zinc aluminate spinel (#227) by revPBE → isotropic shear modulus 97.5 GPa, isotropic Young's modulus 247 GPa, isotropic Poisson's ratio 0.269, elastic constant C11 261 GPa, elastic constant C12 138 GPa, elastic constant C13 138 GPa [measured: shear modulus = 95.1 GPa (gahnite, Voigt-Reuss-Hill average, Brillouin scattering), Young's modulus = 242 GPa (spinel, ceramic, fully dense), C11 = 295 GPa (spinel, single crystal, 298 K, Brillouin scattering), C12 = 163 GPa (spinel, single crystal, 298 K, Brillouin scattering)]